Calculated properties

AuO2Sr (space group P4/mmm) | SevenNet-l3i5 (machine-learned potential) | unit-cell volume (Z = 1): 63.35 Å³
As2Ga6NP3 (space group Pm) | DFT (PBEsol) | volume of the conventional unit cell (Z = 1): 231.1 Å³
AsBi2P3Sn8 (space group Pm) | r2SCAN+rVV10 | unit cell volume: 360.6 Å³ | number of formula units Z: 1
AlN2W (space group Cm) | PET-OMat-S (machine-learned potential) | conventional cell volume (24 atoms): 232.1 Å³
calcite-type CCoO3 | r2SCAN+U | conventional cell volume (hexagonal axes): 281.1 Å³ | number of atoms in the cell: 30
Cs2LiNbS4 (space group C2) | DFT (r2SCAN) | conventional cell volume (16 atoms): 523.4 Å³
AsMo3 (space group Pm-3n) | DFT (r2SCAN) | unit cell volume (8 atoms): 120.7 Å³
GaN3Sc2 (space group P-3m1) | DFT (PBE) | unit cell volume: 65.67 Å³ | number of formula units Z: 1 | volume per atom: 10.95 Å³
Ag8Mg3Ga4IrF28 (space group Pm) | HSEsol | unit-cell volume (44 atoms): 570.2 Å³
NbO6SnSr2 (space group P4/mmm) | BLYP | cell volume V: 153.3 Å³ | number of formula units Z: 1
LiNi3B2 (space group P6222) | DFT (r2SCAN) | cell volume V: 170.6 Å³ | number of atoms in the cell: 18
Pb3SeTe2 (space group Immm) | DFT (PBEsol) | volume of the unit cell (12 atoms): 380.7 Å³